Br6SrTh in No. 51, La substituting for Sr, in the growth that favours it most / r2SCAN+rVV10 with HSE06 band edges (remark: further charges may be stable; Its formation energy is below zero at every Fermi level, so either the crystal takes up this defect in bulk, or a competing phase that would limit it isn't listed) / defect formation energy at the valence band maximum (q = +1): -3.32 eV / defect formation energy at the valence band maximum (q = 0): -0.15 eV
MnTe2O5 in Pbcn / r2SCAN+U / compressive thermal stress along a per unit temperature rise in a fixed cell at room temperature: 1.3 MPa/K / ∂P_b/∂T at constant strain at room temperature: 1.3 MPa/K / temperature derivative of thermal pressure in the c direction at room temperature: 1.8 MPa/K
Ca2LiPSe in No. 123, -1.5% biaxial strain in the (001) plane / LAK / theoretical lowest direct band-gap energy E_dir: 2.005 eV
Ga4Pt2RhSr in No. 166 / r2SCAN (remark: metallic, and in good metals electrons carry most of the heat) / B/G ratio: 2.72 / longitudinal speed of sound: 3.72 km/s / transverse speed of sound: 1.85 km/s / average sound speed v_avg: 2.07 km/s / Debye temperature θ_D: 234 K / minimum lattice thermal conductivity: 0.59 W/(m·K)
LiScGeO4 in Pnma / r2SCAN / highest phonon frequency ω_max: 868 cm^-1 / highest LO phonon frequency at Γ: 868 cm^-1 / first moment of the normalized phonon density of states: 384 cm^-1 / T_D derived from the average phonon frequency: 737 K / largest phonon band gap: 54 cm^-1 / zero-point vibrational energy (ZPVE): 71.4 meV atom⁻¹
Au2P2S6 in No. 12 / HSE06 / theoretical band gap energy E_g of the free-standing monolayer: 0.12 eV
Pu7GeBr12 in R-3 / r2SCAN+U / band center ε_4p − E_F of occupied Ge states: -1.71 eV / number of 4p electrons per bromine atom in filled states: 5.3 / band center ε_4p − E_F of occupied Br states: -5.00 eV
RbKPb2P2 in P3m1 / HSE06 / heat of formation: -0.31 eV/atom